Calculated properties

crystal	space group	case	method	result
manganese vanadium oxide (MnV2O4)	No. 88	(001)-oriented surface, half a plane of Mn termination above 2 O	r²SCAN+U	average surface formation energy 1.43 J/m^2; occupied surface-state energy relative to the VBM 0.21 eV; mean surface stress (fxx + fyy)/2 (tension positive) 1.4 N/m
Lu-Cr-Al compound LuCr4Al8	No. 139	(101)-oriented surface, LuCr2Al2 termination above Al and, on the other side, Al termination above Al and Cr2Al2	r2SCAN	average surface formation energy 1.66 J/m^2; mean surface stress (fxx + fyy)/2 (tension positive) 0.2 N/m
NdCr4Al8	I4/mmm	(101) surface, ending in half a plane of Al over Al and Cr2Al2 and, on the other side, ending in half a plane of Al over NdCr2Al2	r2SCAN	average surface formation energy 1.58 J/m^2; mean surface stress (fxx + fyy)/2 (tension positive) 0.3 N/m
ordered Hg0.5Cd0.5Te	No. 8	(30-1)-oriented surface, HgCdTe2 termination above HgCdTe2	r²SCAN+rVV10	average surface formation energy 0.31 J/m^2; mean surface stress (fxx + fyy)/2 (tension positive) 0.3 N/m
barium aluminum germanide (Ba7Al4Ge9)	No. 42	(010)-oriented surface, 2 Ba termination above Ge and, on the other side, Al termination above BaGe3	r2SCAN	average surface formation energy 0.73 J/m^2; mean surface stress (fxx + fyy)/2 (tension positive) 0.7 N/m
YAB (YAl3(BO3)4)	R32	(01-12) surface, ending in O over YBO (out of YAlB2O2) and O and, on the other side, ending in O over AlBO (out of YAlB2O2), O and O	r2SCAN	average surface formation energy 1.29 J/m^2; occupied surface-state energy relative to the VBM 0.93 eV; energy separation of unfilled surface states below the conduction-band bottom 0.51 eV; mean surface stress (fxx + fyy)/2 (tension positive) 1.1 N/m
scandium aluminum oxide (Sc6Al2O)	No. 225	(110)-oriented surface, 3 Sc (out of 4 Sc) termination above Sc2Al2O and, on the other side, Sc (out of 4 Sc) termination above Sc2Al2O	r2SCAN	average surface formation energy 1.59 J/m^2; mean surface stress (fxx + fyy)/2 (tension positive) 1.3 N/m
Sc-Ni-Ru compound ScNiRu	No. 74	(101)-oriented surface, Ni termination above Sc and, on the other side, Sc termination above NiRu2	r2SCAN	average surface formation energy 2.17 J/m^2; mean surface stress (fxx + fyy)/2 (tension positive) 2.8 N/m
SnIn2PdIr2Y3	No. 38	(131)-oriented surface, 2 Ir termination above 2 Y and, on the other side, PdIn termination above Y	r2SCAN	average surface formation energy 1.16 J/m^2; mean surface stress (fxx + fyy)/2 (tension positive) 1.3 N/m
W-Ni-Ga compound WNi6Ga	No. 123	(100)-oriented surface, WNi2Ga termination above 4 Ni and, on the other side, 4 Ni termination above WNi2Ga	r2SCAN	average surface formation energy 2.60 J/m^2; mean surface stress (fxx + fyy)/2 (tension positive) 3.2 N/m
strontium aluminum silicide (Sr3Al2Si2)	No. 71	(011)-oriented surface, Sr termination above Si and, on the other side, Sr termination above Sr and Si	r2SCAN	average surface formation energy 0.90 J/m^2; mean surface stress (fxx + fyy)/2 (tension positive) 0.4 N/m
FeTi2(PO4)3	R-3c	(10-11) surface, ending in O over O and O and, on the other side, ending in Ti over O	r2SCAN	average surface formation energy 1.17 J/m^2; mean surface stress (fxx + fyy)/2 (tension positive) 1.1 N/m
ordered In0.5Al0.5As	No. 160	(01-18)-oriented surface, As termination above InAlAs and, on the other side, InAlAs termination above As	r²SCAN+rVV10	average surface formation energy 0.79 J/m^2; mean surface stress (fxx + fyy)/2 (tension positive) 0.6 N/m
NiZnSb	F-43m	(111) surface, ending in Zn over Ni and, on the other side, ending in Sb over Ni	r2SCAN	average surface formation energy 0.97 J/m^2; mean surface stress (fxx + fyy)/2 (tension positive) -0.3 N/m
Ca-Cr-Al compound CaCr2Al20	No. 227	(110)-oriented surface, 5 Al termination above 2 Al and, on the other side, CaCrAl5 termination above 5 Al	r2SCAN	average surface formation energy 1.16 J/m^2; mean surface stress (fxx + fyy)/2 (tension positive) 1.5 N/m
lanthanum zinc oxide (La2Zn2O5)	No. 62	(010)-oriented surface, ZnO termination above O and, on the other side, O termination above La	r2SCAN	average surface formation energy 1.14 J/m^2; energy separation of unfilled surface states below the conduction-band bottom 0.34 eV; mean surface stress (fxx + fyy)/2 (tension positive) 0.2 N/m